HSE gives Al2TeSe4 [I4/m] a net moment per formula unit of 0.00 μB. r²SCAN gives orthorhombic GdCrO₃ a magnetic moment per formula unit of 0.00 μB.